Simulation summary

[r2SCAN] SrMg9Ga2 (I41/amd): energy above hull (E_hull) = 31 meV atom⁻¹, cohesive energy = 2.04 eV atom⁻¹, N(EF) = 0.47 per eV per atom, bare linear specific-heat coefficient γb = 13.2 mJ/(mol K²), calculated density = 2.65 g/cm^3
[r2SCAN] BiSc6Se4 (Cmcm): energy above hull (E_hull) = 45 meV atom⁻¹, cohesive energy = 4.79 eV atom⁻¹, N(EF) = 0.71 per eV per atom, bare linear specific-heat coefficient γb = 18.5 mJ/(mol K²), calculated density = 5.52 g/cm^3, DFT+SOC formation energy = -1.461 eV atom⁻¹
[r2SCAN] Mn5Si3 (I4/mcm): energy above hull (E_hull) = 61 meV atom⁻¹, cohesive energy = 4.09 eV atom⁻¹, N(EF) = 0.47 per eV per atom, bare linear specific-heat coefficient γb = 8.80 mJ/(mol K²), calculated density = 5.91 g/cm^3; vs experimental value: Mn5Si3 (Mn5Si3 type, P63/mcm): density 6.024 g/cm³
[r2SCAN] La2MgAlO6 (R-3): energy above hull (E_hull) = 89 meV atom⁻¹, cohesive energy = 6.28 eV atom⁻¹, N(EF) = 0.37 per eV per atom, bare linear specific-heat coefficient γb = 8.6 mJ/(mol K²), calculated density = 6.09 g/cm^3
[r2SCAN] Ba2AgAu3Ge4 (P-4m2): energy above hull (E_hull) = 21 meV atom⁻¹, cohesive energy = 3.76 eV atom⁻¹, N(EF) = 0.40 per eV per atom, bare linear specific-heat coefficient γb = 9.5 mJ/(mol K²), calculated density = 9.21 g/cm^3, DFT+SOC formation energy = -0.497 eV atom⁻¹
[r2SCAN] La3IrAu2 (C2/m): energy above hull (E_hull) = 33 meV atom⁻¹, cohesive energy = 5.16 eV atom⁻¹, N(EF) = 0.54 per eV per atom, bare linear specific-heat coefficient γb = 7.56 mJ/(mol K²), calculated density = 9.70 g/cm^3, DFT+SOC formation energy = -0.850 eV atom⁻¹
[r2SCAN] Y4AlSe3 (Pm-3m): energy above hull (E_hull) = 18 meV atom⁻¹, cohesive energy = 5.09 eV atom⁻¹, N(EF) = 0.30 per eV per atom, bare linear specific-heat coefficient γb = 5.68 mJ/(mol K²), calculated density = 5.19 g/cm^3
[r2SCAN] SrAgAl2 (Cmcm): energy above hull (E_hull) = 35 meV atom⁻¹, cohesive energy = 3.23 eV atom⁻¹, N(EF) = 0.38 per eV per atom, bare linear specific-heat coefficient γb = 3.64 mJ/(mol K²), calculated density = 4.38 g/cm^3
[r2SCAN] IrCu2Zn2 (C2/c): energy above hull (E_hull) = 65 meV atom⁻¹, cohesive energy = 3.69 eV atom⁻¹, N(EF) = 0.35 per eV per atom, bare linear specific-heat coefficient γb = 4.15 mJ/(mol K²), calculated density = 11.64 g/cm^3, DFT+SOC formation energy = -0.116 eV atom⁻¹
[r2SCAN] AgAu2Sn4 (R-3m): energy above hull (E_hull) = 42 meV atom⁻¹, cohesive energy = 3.29 eV atom⁻¹, N(EF) = 0.36 per eV per atom, bare linear specific-heat coefficient γb = 6.02 mJ/(mol K²), calculated density = 9.64 g/cm^3, DFT+SOC formation energy = -0.049 eV atom⁻¹
[r2SCAN] Pd2As (Cmc21): energy above hull (E_hull) = 1 meV atom⁻¹, cohesive energy = 4.06 eV atom⁻¹, N(EF) = 0.28 per eV per atom, bare linear specific-heat coefficient γb = 2.01 mJ/(mol K²), calculated density = 10.18 g/cm^3; vs experimental value: Pd2As (α): density 10.54 g/cm³ (X-ray density)
[r²SCAN+rVV10] Tl3Cr2SbSe6 (C2/m): energy above hull (E_hull) = 20 meV atom⁻¹, cohesive energy = 3.39 eV atom⁻¹, N(EF) = 0.08 per eV per atom, bare linear specific-heat coefficient γb = 2.3 mJ/(mol K²), calculated density = 7.37 g/cm^3, DFT+SOC formation energy = -0.557 eV atom⁻¹
[r2SCAN] IrPtCu2 (R-3m): energy above hull (E_hull) = 87 meV atom⁻¹, cohesive energy = 5.19 eV atom⁻¹, N(EF) = 0.89 per eV per atom, bare linear specific-heat coefficient γb = 8.36 mJ/(mol K²), calculated density = 15.98 g/cm^3, DFT+SOC formation energy = -0.046 eV atom⁻¹
[r2SCAN] ScRu2Ga (P4/mmm): energy above hull (E_hull) = 0.0 meV atom⁻¹, cohesive energy = 5.38 eV atom⁻¹, N(EF) = 0.78 per eV per atom, bare linear specific-heat coefficient γb = 7.36 mJ/(mol K²), calculated density = 8.92 g/cm^3
[r²SCAN+rVV10] Ba6SeS3Cl2 (C2/m): energy above hull (E_hull) = 0.0 meV atom⁻¹, cohesive energy = 4.72 eV atom⁻¹, N(EF) = 0.33 per eV per atom, bare linear specific-heat coefficient γb = 9.2 mJ/(mol K²), calculated density = 4.55 g/cm^3
[r²SCAN+U] W4O10(PO4) (P212121): energy above hull (E_hull) = 0.0 meV atom⁻¹, N(EF) = 0.06 per eV per atom, bare linear specific-heat coefficient γb = 2.9 mJ/(mol K²), calculated density = 6.31 g/cm^3, density of states at the Fermi energy including spin-orbit interaction = 0.07 per eV per atom